## AgBiCl4 [P2/c]
r2SCAN results
net magnetic moment: 0.00 μB/atom

## Bi2InO2SeSCl [I4mm, no. 107]
r2SCAN+rVV10 results
net magnetic moment: 0.00 μB/atom